First-principles data

Formula	Space group	Case	Functional	Remark	Result
Sr(N3)2	Fddd	electrons	r²SCAN + spin-orbit coupling	-	Seebeck coefficient at 600 K (doping 1e+18 per cm³) -583 μV/K; Seebeck coefficient at 600 K (doping 1e+19 per cm³) -386 μV/K; Seebeck coefficient at 600 K (doping 1e+20 per cm³) -198 μV/K; Seebeck coefficient at 600 K (doping 1e+21 per cm³) -68 μV/K
MgMoO4	C2/c	electrons	HSE06 + spin-orbit coupling	-	Seebeck coefficient at 600 K (doping 1e+18 per cm³) -697 μV/K; Seebeck coefficient at 600 K (doping 1e+19 per cm³) -499 μV/K; Seebeck coefficient at 600 K (doping 1e+20 per cm³) -303 μV/K; Seebeck coefficient at 600 K (doping 1e+21 per cm³) -123 μV/K
tetragonal BaTe₂	I4/mcm, #140	mobile electrons	r²SCAN + spin-orbit coupling	The undoped crystal's own electrons and holes change the coefficient by 10 μV/K or more up to 10¹⁸ per cm³ at 600 K and up to 10¹⁹ at 900 K, and the second set's often at heavier doping and lower temperature too. Those values hang on the gap, and on giving electrons and holes the same relaxation time. r2SCAN usually makes a gap too narrow. HSE06 gives these bands a gap of 1.06 eV	Seebeck coefficient at 600 K (doping 1e+18 per cm³) -673 μV/K; Seebeck coefficient at 600 K (doping 1e+19 per cm³) -492 μV/K; Seebeck coefficient at 600 K (doping 1e+20 per cm³) -299 μV/K; Seebeck coefficient at 600 K (doping 1e+21 per cm³) -136 μV/K
triclinic Nb₂S₉	P1̄, #2	mobile electrons	r²SCAN + spin-orbit coupling	The undoped crystal's own electrons and holes change the coefficient by 10 μV/K or more up to 10¹⁸ per cm³ at 900 K, and the second set's often at heavier doping and lower temperature too. Those values hang on the gap, and on giving electrons and holes the same relaxation time. r2SCAN usually makes a gap too narrow. HSE06 gives these bands a gap of 2.04 eV	Seebeck coefficient at 600 K (doping 1e+18 per cm³) -713 μV/K; Seebeck coefficient at 600 K (doping 1e+19 per cm³) -514 μV/K; Seebeck coefficient at 600 K (doping 1e+20 per cm³) -317 μV/K; Seebeck coefficient at 600 K (doping 1e+21 per cm³) -126 μV/K
hexagonal KCa(CO₃)F	P6̄m2, #187	hole transport	HSE06 + spin-orbit coupling	-	Seebeck coefficient at 600 K (doping 1e+18 per cm³) 703 μV/K; Seebeck coefficient at 600 K (doping 1e+19 per cm³) 505 μV/K; Seebeck coefficient at 600 K (doping 1e+20 per cm³) 306 μV/K; Seebeck coefficient at 600 K (doping 1e+21 per cm³) 113 μV/K
monoclinic Pb₄Zr₃TiO₁₂	Cm, #8	mobile electrons	r²SCAN + spin-orbit coupling	-	Seebeck coefficient at 600 K (doping 1e+18 per cm³) -573 μV/K; Seebeck coefficient at 600 K (doping 1e+19 per cm³) -378 μV/K; Seebeck coefficient at 600 K (doping 1e+20 per cm³) -206 μV/K; Seebeck coefficient at 600 K (doping 1e+21 per cm³) -85 μV/K
Ba2SrMoO6	C2/m	holes	r²SCAN + spin-orbit coupling	-	Seebeck coefficient at 600 K (doping 1e+18 per cm³) 788 μV/K; Seebeck coefficient at 600 K (doping 1e+19 per cm³) 590 μV/K; Seebeck coefficient at 600 K (doping 1e+20 per cm³) 393 μV/K; Seebeck coefficient at 600 K (doping 1e+21 per cm³) 205 μV/K
triclinic Sr₂La₂MgTi₃O₁₂	P1, #1	hole transport	r²SCAN + spin-orbit coupling	-	Seebeck coefficient at 600 K (doping 1e+18 per cm³) 762 μV/K; Seebeck coefficient at 600 K (doping 1e+19 per cm³) 564 μV/K; Seebeck coefficient at 600 K (doping 1e+20 per cm³) 367 μV/K; Seebeck coefficient at 600 K (doping 1e+21 per cm³) 185 μV/K
cubic Sr(NO₃)₂	Pa3̄, #205	hole transport	r²SCAN + spin-orbit coupling	The holes are so heavy that they may hop rather than move in bands, which the calculation assumes	Seebeck coefficient at 600 K (doping 1e+18 per cm³) 845 μV/K; Seebeck coefficient at 600 K (doping 1e+19 per cm³) 647 μV/K; Seebeck coefficient at 600 K (doping 1e+20 per cm³) 448 μV/K; Seebeck coefficient at 600 K (doping 1e+21 per cm³) 249 μV/K
CsAlCl4	Pnma	electrons	r²SCAN + spin-orbit coupling	-	Seebeck coefficient at 600 K (doping 1e+18 per cm³) -477 μV/K; Seebeck coefficient at 600 K (doping 1e+19 per cm³) -282 μV/K; Seebeck coefficient at 600 K (doping 1e+20 per cm³) -113 μV/K
rhombohedral Ag₃AsO₄	R3c, #161	hole transport	HSE06 + spin-orbit coupling	-	Seebeck coefficient at 600 K (doping 1e+18 per cm³) 768 μV/K; Seebeck coefficient at 600 K (doping 1e+19 per cm³) 570 μV/K; Seebeck coefficient at 600 K (doping 1e+20 per cm³) 372 μV/K; Seebeck coefficient at 600 K (doping 1e+21 per cm³) 178 μV/K
orthorhombic CaRh₂B₂	Fddd, #70	hole transport	r²SCAN + spin-orbit coupling	The undoped crystal's own electrons and holes change the coefficient by 10 μV/K or more up to 10²¹ per cm³ at 300 K, up to 10²¹ at 600 K and up to 10²¹ at 900 K, and the second set's often at heavier doping and lower temperature too. Those values hang on the overlap, and on giving electrons and holes the same relaxation time. r2SCAN can close a real gap. HSE06 gives these bands no gap	Seebeck coefficient at 600 K (doping 1e+18 per cm³) 13 μV/K; Seebeck coefficient at 600 K (doping 1e+19 per cm³) 14 μV/K; Seebeck coefficient at 600 K (doping 1e+20 per cm³) 15 μV/K; Seebeck coefficient at 600 K (doping 1e+21 per cm³) 23 μV/K